Calculated properties

Formula  Symmetry  Method  Heyd–Scuseria–Ernzerhof (HSE06) bulk modulus B [GPa]  Shear modulus calculated with the HSE06 hybrid functional [GPa]  Young's modulus calculated with HSE06 [GPa]
Ac1 Fr1 Po2  R-3m  HSE  21  12  30